[r²SCAN+rVV10] WSi4As2P4 (P-6m2): κ_lat along the highest-conductivity axis (T = 300 K, r2SCAN+rVV10) = 90.8 W/m-K